Simulation summary

PET-OMat-S (machine-learned potential) predicts that MgCoB (P4/nmm, tetragonal) has a lowest optical phonon at the zone centre (negative if imaginary) of 192.7 cm⁻¹.
r2SCAN meta-GGA predicts that K3Ho2YO6 (C2/m, monoclinic) (remark: 4f levels left out) has a calculated least direct gap of 4.66 eV.